Calculated properties

[hybrid DFT (HSE06)] CrKP2S7 (C2): electronic permittivity = 4.63, refractive index = 2.15, birefringence = 0.432, reflectance below the gap = 0.134, electronic polarisability = 34.6 Å³ per formula unit
[r2SCAN+U and HSE06] lanthanum vanadite (Imma) (remark: has imaginary modes): electronic permittivity = 5.15, refractive index = 2.27, birefringence = 0.148, reflectance below the gap = 0.151, electronic polarisability = 8.39 Å³ per formula unit, highest polar longitudinal frequency = 734 cm-1
[DFT (r2SCAN)] La3N11Si6 (P4bm): electronic permittivity = 5.12, ionic permittivity = 9.00, refractive index = 2.26, birefringence = 0.074, reflectance below the gap = 0.150, electronic polarisability = 34.8 Å³ per formula unit
[DFT (r2SCAN)] La3ScS6 (lanthanum scandium sulfide) (Pnnm): electronic permittivity = 7.09, ionic permittivity = 13.6, refractive index = 2.66, birefringence = 0.035, reflectance below the gap = 0.206, electronic polarisability = 37.9 Å³ per formula unit
[r2SCAN and r2SCAN+rVV10] Br6Pb4Se (Imm2) (remark: has imaginary modes): electronic permittivity = 6.16, refractive index = 2.48, birefringence = 0.112, reflectance below the gap = 0.181, electronic polarisability = 50.8 Å³ per formula unit, highest polar longitudinal frequency = 203 cm-1
[DFT (r2SCAN)] K3V5O14 (P31m): electronic permittivity = 4.10, ionic permittivity = 13.6, refractive index = 2.02, birefringence = 0.504, reflectance below the gap = 0.115, electronic polarisability = 39.7 Å³ per formula unit
[r2SCAN and HSE06] La3MnFeS7 (lanthanum manganese iron sulfide) (P63): electronic permittivity = 6.72, ionic permittivity = 12.5, refractive index = 2.59, birefringence = 0.013, reflectance below the gap = 0.197, electronic polarisability = 43.0 Å³ per formula unit
[hybrid DFT (HSE06)] Cl6Hg3Se2Zr (P21/c): electronic permittivity = 4.49, refractive index = 2.12, birefringence = 0.211, reflectance below the gap = 0.129, electronic polarisability = 41.5 Å³ per formula unit